Task: estimate the r²SCAN + SOC result for Cu2WTe4 (I-42m) (remark: The undoped crystal's own electrons and holes change the coefficient by 10 μV/K or more up to 10¹⁸ per cm³ at 600 K and up to 10¹⁹ at 900 K, and the second set's often at heavier doping and lower temperature too. Those values hang on the gap, and on giving electrons and holes the same relaxation time. r2SCAN usually makes a gap too narrow. HSE06 gives these bands a gap of 0.95 eV).
Answer: Seebeck coefficient S of the undoped material at room temperature 513 μV/K, Seebeck coefficient S of the undoped material at 600 K 320 μV/K and Seebeck coefficient S of the undoped material at 900 K 242 μV/K

Q: What does HSE06 + SOC give for alpha-La₂S₃?
A: The intrinsic a-axis thermopower at 900 K is -542 μV/K, the Seebeck coefficient along b at zero doping and T = 900 K is -615 μV/K and the undoped c-axis Seebeck coefficient at 900 K is -529 μV/K.

Q: What does r²SCAN + SOC give for ReNCl₄ (I4, no. 79) (remark: The undoped crystal's own electrons and holes change the coefficient by 10 μV/K or more up to 10¹⁹ per cm³ at 900 K, and the second set's often at heavier doping and lower temperature too. Those values hang on the gap, and on giving electrons and holes the same relaxation time. r2SCAN usually makes a gap too narrow. HSE06 gives these bands a gap of 1.87 eV)?
A: The intrinsic a-axis thermopower at 900 K is 8 μV/K and the undoped c-axis Seebeck coefficient at 900 K is 189 μV/K.

Q: What does r²SCAN + SOC give for GdFeO3-type BiRhO₃ (remark: The undoped crystal's own electrons and holes change the coefficient by 10 μV/K or more up to 10¹⁹ per cm³ at 600 K and up to 10²⁰ at 900 K, and the second set's often at heavier doping and lower temperature too. Those values, of which some even have their sign reversed, hang on the gap, and on giving electrons and holes the same relaxation time. r2SCAN usually makes a gap too narrow. HSE06 gives these bands a gap of 1.65 eV)?
A: The undoped c-axis Seebeck coefficient at room temperature is 17 μV/K, the undoped c-axis Seebeck coefficient at 600 K is -67 μV/K and the undoped c-axis Seebeck coefficient at 900 K is -104 μV/K.

Task: estimate the r²SCAN + SOC result for Ba6BiP3 (P21/m) (remark: The undoped crystal's own electrons and holes change the coefficient by 10 μV/K or more up to 10¹⁸ per cm³ at 600 K and up to 10¹⁹ at 900 K, and the second set's often at heavier doping and lower temperature too. Those values hang on the gap, and on giving electrons and holes the same relaxation time. r2SCAN usually makes a gap too narrow. HSE06 gives these bands a gap of 0.78 eV).
Answer: Seebeck coefficient S of the undoped material at room temperature 42 μV/K, Seebeck coefficient S of the undoped material at 600 K 155 μV/K and Seebeck coefficient S of the undoped material at 900 K 152 μV/K

Task: estimate the HSE06 + SOC result for TiNiGe (Pnma, no. 62).
Answer: undoped c-axis Seebeck coefficient at room temperature -64 μV/K, undoped c-axis Seebeck coefficient at 600 K -45 μV/K and undoped c-axis Seebeck coefficient at 900 K -43 μV/K

Q: What does r²SCAN + SOC give for Ga₂Te₃ (Imm2, no. 44) (remark: The undoped crystal's own electrons and holes change the coefficient by 10 μV/K or more up to 10¹⁸ per cm³ at 600 K and up to 10¹⁹ at 900 K, and the second set's often at heavier doping and lower temperature too. Those values, of which some even have their sign reversed, hang on the gap, and on giving electrons and holes the same relaxation time. r2SCAN usually makes a gap too narrow. HSE06 gives these bands a gap of 0.92 eV)?
A: The undoped c-axis Seebeck coefficient at room temperature is -619 μV/K, the undoped c-axis Seebeck coefficient at 600 K is -368 μV/K and the undoped c-axis Seebeck coefficient at 900 K is -292 μV/K.

Task: estimate the HSE06 + SOC result for Ca₃AsP (P2₁/c, no. 14).
Answer: Seebeck coefficient S of the undoped material at 900 K 33 μV/K